Crystal; Space group; Method; V/N [Å³/atom]
PtSrBaLi; #216; DFT-r2SCAN; 29